Simulation summary

We ran r2SCAN + SOC on MgNb3Co8 (P3m1, no. 156) and found that its magnetic hardness parameter is 0.64, its upper limit of the energy product is 204 kJ/m³ and its magnetic polarization J (spin only) is 1.01 T.